Computed values

As1 Ge2 P3 Zn2 (C2) | r2SCAN | unit cell volume 328.2 Å³ | number of atoms in the cell 16
Cd1 O6 Sb1 Ta1 (P-31c) | r2SCAN | volume of the conventional unit cell (Z = 2) 231.5 Å³